Ba2NiAl3O8 (space group P21)
functional: r2SCAN
remark: another spin order may be lower
magnetic moment per formula unit: 3.00 μB

AcCuTeO6 (space group P312)
functional: PBEsol
remark: other calculations of this phase find no net moment
magnetic moment per formula unit: 2.00 μB

Ti5S8 (space group Pm)
functional: r2SCAN+rVV10
magnetic moment per formula unit: 0.00 μB

orthorhombic LaYO3 (space group Pnma)
functional: r2SCAN
magnetic moment per formula unit: 0.00 μB

La2AuP2O (space group C2/m)
functional: r2SCAN+rVV10
magnetic moment per formula unit: 0.00 μB

LuSeI (space group Pmmn)
functional: r2SCAN
magnetic moment per formula unit: 0.00 μB

BaRhSi (space group Pnma)
functional: r2SCAN
magnetic moment per formula unit: 0.00 μB

Co3Ni3Cd2C2 (space group P4mm)
functional: PBE
remark: another spin order may be lower
magnetic moment per formula unit: 0.56 μB

Cs2TiCl4 (space group Pnma)
functional: r2SCAN+U
remark: the magnetic order is undecided
magnetic moment per formula unit: 2.00 μB

LiPbOBr (space group P4/nmm)
functional: HSE06+D3
magnetic moment per formula unit: 0.00 μB

Hf3C2P2 (space group P-3m1)
functional: r2SCAN
magnetic moment per formula unit: 0.00 μB

FeTiGeO5 (space group Cc)
functional: r2SCAN+U
magnetic moment per formula unit: 0.00 μB

K2TlRuF6 (space group Fm-3m)
functional: PBEsol
remark: another spin order may be lower
magnetic moment per formula unit: 1.0 μB

AgIn2Te3I (space group Cm)
functional: r2SCAN
magnetic moment per formula unit: 0.00 μB

Fe9Si3O16 (space group R3m)
functional: r2SCAN
magnetic moment per formula unit: 28.0 μB

Ca2SeCl2 (space group P-3m1)
functional: r2SCAN+rVV10
magnetic moment per formula unit: 0.00 μB